r2SCAN meta-GGA predicts that La4PtAgAu2 in R-3m has a 4d orbital population per Ag atom (occupied states) of 9.8, a centre of gravity of the occupied Ag 4d states with respect to the Fermi energy of -4.95 eV, a 5d orbital population per Au atom (occupied states) of 9.5 and a centre of gravity of the occupied Au 5d states with respect to the Fermi energy of -4.90 eV. HSE06 with spin–orbit coupling gives hole transport in SiAs4Te7 in P-3m1 a Seebeck coefficient at 600 K and a carrier concentration of 1e+20 cm⁻³ of 216 μV K⁻¹ and a Seebeck coefficient at 600 K and a carrier concentration of 1e+21 cm⁻³ of 28 μV K⁻¹. HSE06 hybrid DFT gives VSr2S4 in I4/mmm a magnetic moment of 0.1 μB/atom. r²SCAN+rVV10 gives C5H5Cs in Pnma a 5p orbital population per Cs atom (occupied states) of 6.0, an occupied Cs 5p band center relative to the valence band maximum of -7.69 eV, a 2p orbital population per C atom (occupied states) of 3.2, an occupied C 2p band center relative to the valence band maximum of -4.38 eV, a 1s orbital population per H atom (occupied states) of 0.7 and an occupied H 1s band center relative to the valence band maximum of -6.22 eV. r²SCAN+rVV10 shifted to the HSE06 gap gives K4La3CeTe8 in R-3m a n(0) of 2.30, an optical dielectric constant of 5.31, a refractive index at 589 nm of 2.46, a birefringence in the long-wavelength limit of 0.133, an optical anisotropy Δn (589 nm) of 0.182 and a threshold energy for direct absorption of 1 per micrometer of 3.26 eV. PBEsol+DMFT predicts that GaNiZr4N2 in P-6m2 (-0.75% biaxial strain in the (0001) plane) has a largest paramagnetic-state d-shell local moment at long times of 0.081 μ_B, a largest instantaneous d-shell magnetic moment of 1.032 μ_B and a quasiparticle mass enhancement factor m*/mb of 1.058. GGA-PBEsol predicts that a neutral v_C center in Sc3SiC in Pm-3m (35-atom cell, from the pure elements) has a defect formation enthalpy ΔHf of 2.4 eV. AM05 gives Ni2SnSb in P-6m2 a density of states within about 0.4 eV of the Fermi energy of 0.505 states/eV per atom.